Computed values

We ran LDA on PtBa4 in Pm-3m, no. 221 and found that its volume of the conventional unit cell (Z = 1) is 222.9 Å³.
When Ge2SbAsF10 in P1 is calculated with rev-vdW-DF2, the volume of the conventional unit cell is 221.0 Å³ and the number of formula units Z is 1.
When Zr6PdSn in P3 is calculated with PET-OMAD-S (machine-learned potential), the unit cell volume (Z = 3) is 494.6 Å³.
When LiNbO3-type TiZnO3 is calculated with r²SCANh, the conventional cell volume (hexagonal axes) is 305.1 Å³ and the number of atoms in the cell is 30.
When HgMo3 in Pm-3n, no. 223 is calculated with r²SCAN+rVV10, the conventional cell volume is 131.0 Å³ and the number of atoms in the cell is 8.
We ran PET-OMAD-S (machine-learned potential) on Bi2CaSrB2S8 in Cm, no. 8 (remark: doubtful: it relaxed to a cell whose proportions differ from the given one's by over 8%) and found that its cell volume is 623.6 Å³ and its number of formula units Z is 2.
We ran r²SCAN+D4 on AsOCl in P4/nmm and found that its cell volume V (Z = 2) is 94.17 Å³.
We ran r²SCAN+U on Cs2MoO6Se in Pnma, no. 62 and found that its unit-cell volume (Z = 4) is 814.4 Å³ and its volume per atom is 20.36 Å³.
We ran r2SCAN on CsSeO2Cl in P21/m, no. 11 and found that its cell volume is 268.5 Å³ and its number of formula units Z is 2.
When Ba2Ga3Si in P-6m2 is calculated with PET-OMAD-S (machine-learned potential), the cell volume V is 160.9 Å³, the number of atoms in the cell is 6 and the volume per atom is 26.82 Å³.
We ran r2SCAN on IrHf2Ge2 in P4/mbm, no. 127 and found that its unit cell volume is 170.8 Å³ and its number of atoms in the cell is 10.
We ran r2SCAN on Zr4AlIn in Amm2 and found that its unit-cell volume is 257.9 Å³, its number of atoms in the cell is 12 and its volume per atom is 21.49 Å³.
We ran rev-vdW-DF2 on AuAgS in P21/m, no. 11 and found that its unit-cell volume (6 atoms) is 134.2 Å³.
We ran PBE on Bi2In6Hg in R-3m, no. 166 and found that its unit cell volume (hexagonal axes) is 792.2 Å³ and its number of atoms in the cell is 27.
When SnLiAs in R-3m, no. 166 is calculated with rev-vdW-DF2, the cell volume (hexagonal axes, 18 atoms) is 405.4 Å³.
When Pt3Fe in I4/mmm, no. 139 is calculated with r2SCAN, the volume of the conventional unit cell is 117.7 Å³ and the number of atoms in the cell is 8.